First-principles data

NaCl-type scandium monoarsenide by DFT (r2SCAN) → volume of the conventional unit cell (Z = 4) 164.8 Å³
Mg3ZnO4 in R-3m by SevenNet-0 (machine-learned potential) → unit cell volume (hexagonal axes, 24 atoms) 234.7 Å³, volume per atom 9.777 Å³
NiPd5Si3 in I-4m2 by PET-OMat-S (machine-learned potential) → volume of the conventional unit cell (18 atoms) 272.7 Å³, volume per atom 15.15 Å³
SnTaNbS5O in Cm by SevenNet-0 (machine-learned potential) → volume of the conventional unit cell 415.6 Å³, number of formula units Z 2, volume per atom 23.09 Å³
orthorhombic MgGeN2 in Pna21 by DFT (LDA) → volume of the conventional unit cell (Z = 4) 184.1 Å³
LaIrCuGa2 in P4/nmm by DFT (r2SCAN) → volume of the conventional unit cell 185.3 Å³, number of formula units Z 2
SiSn in P3m1 by DFT (PBEsol) → unit-cell volume (6 atoms) 160.8 Å³, volume per atom 26.80 Å³
Nb4Al3 in P6/mmm by HSEsol → unit-cell volume (7 atoms) 114.0 Å³, volume per atom 16.28 Å³
wurtzite SiGe in P63mc by hybrid DFT (HSE06) → unit cell volume 85.47 Å³, number of formula units Z 2, volume per atom 21.37 Å³
Pb2STe in C2/m by DFT (r2SCAN) → cell volume 488.3 Å³, number of formula units Z 4, volume per atom 30.52 Å³
ZnAl2S4 in I-4 by DFT (r2SCAN) → volume of the conventional unit cell 291.0 Å³, number of atoms in the cell 14
Ca2MgNSb in P4/mmm by hybrid DFT (HSE06) → unit cell volume (Z = 1) 103.6 Å³
Cr2Te in Cmcm by DFT (PBEsol) (remark: doubtful) → unit cell volume 219.2 Å³, number of atoms in the cell 12
Mg12Zn7Al2 in Cmmm by DFT (r2SCAN) → cell volume 777.4 Å³, number of formula units Z 2
Pd3SnO6 in Cmmm by DFT (r2SCAN) → volume of the conventional unit cell (Z = 2) 233.8 Å³
CoIn2 in I4/mcm by DFT (r2SCAN) (remark: doubtful) → cell volume V (Z = 4) 230.3 Å³